Sc3OsO (Cmcm) by r²SCAN -> G-modulus 50.3 GPa, tensile modulus 134 GPa
Ca6Sn2NF (Fm-3m) by HSEsol+SOC -> calculated E_gap 0.49 eV